First-principles data

CuCdGaS3 in Cm; HSE; lattice constant a: 12.92 Å; lattice constant b: 3.866 Å; lattice constant c: 5.578 Å; density: 4.511 g/cm³; mean distance to the nearest neighbour: 2.324 Å
CaIr2Ga3 in Cmcm; r²SCAN; interband ε2 (0.5 eV): 71; interband ε2 (0.75 eV): 63; interband ε2 (1 eV): 39; interband ε2 (1.25 eV): 25; interband ε2 (1.5 eV): 18; interband ε2 (2 eV): 12
Ag2PO4 in P2_1/m; r²SCAN; field gradient Vzz (P): -1.60 ×10²¹ V/m²; field gradient's asymmetry (P): 0.26
α'-Sr2SiO4(100) surface in Pnma, Sr-terminated, with O, 2 O, Si and Sr2O2 beneath, from the bulk band edges; r²SCAN; surface electron affinity: 0.3 eV
Rb2PtPo2 in Immm; r2SCAN+rVV10; hole mass (along b): 0.42 m_e; hole mass (along a): 1.0 m_e; hole mass (along c): 15 m_e
Mg3Pd6Ag2Au in C2/m; GGA-PBEsol; lowest optical phonon at the zone centre (negative if imaginary): 56.65 cm⁻¹
Li2SnSSe2 in Imm2; HSE; density: 3.677 g/cm³; mean distance to the nearest neighbour: 2.490 Å; lattice constant a: 3.995 Å; lattice constant b: 12.37 Å; lattice constant c: 5.897 Å; mean distance from the Sn site to its 4 nearest neighbours: 2.494 Å
NdBi2O4Cl in P4/mmm, temperature: 600 K; r²SCAN; frequency below which heat is carried (50%): 62 cm-1; frequency below which heat is carried (90%): 324 cm-1
CaBiGaB2O7 in Cmm2; r²SCAN; field gradient Vzz (Ca): -2.68 ×10²¹ V/m²; field gradient's asymmetry (Ca): 0.16; quadrupole coupling size (Ca): 2.64 MHz; highest NQR line (Ca): 0.564 MHz; field gradient Vzz (Bi): -10.8 ×10²¹ V/m²; field gradient's asymmetry (Bi): 0.94
VSbO5 in C2/c; r2SCAN+rVV10; density: 4.25 g/cm³; energy above competing phases: -12 meV/atom; cohesive energy: 5.15 eV/atom
Rh2Pd3Pt3 in Immm; r2SCAN + spin-orbit coupling; magnetic anisotropy constant: 0.82 MJ/m³; magnetic anisotropy energy: 0.31 meV per magnetic atom; magnetic anisotropy field: 4.7 T; magnetic hardness parameter: 2.31; bound on the energy product: 39 kJ/m³; spin magnetisation: 0.44 T
Ba3SrIrO6 in R-3c; r²SCAN; rms displacement at 298 K (Ba, c): 0.084 Å; rms displacement at 298 K (Ba, perpendicular to c): 0.084 Å; rms displacement at 298 K (Sr, c): 0.068 Å; rms displacement at 298 K (Sr, perpendicular to c): 0.084 Å; rms displacement at 298 K (Ir, c): 0.058 Å; rms displacement at 298 K (Ir, perpendicular to c): 0.063 Å